Calculated properties

- Nb₂O₁₃Se₄ [Pc]: TASK excess of the minimum direct energy gap over Eg (DFT, TASK functional) 0.01 eV